Computed values

tetragonal WCoNi2 (No. 119); r²SCAN+SOC; Co orbital magnetic moment (spin quantization axis along c) 0.058 μB; Co orbital magnetic moment (spin quantization axis along a) 0.062 μB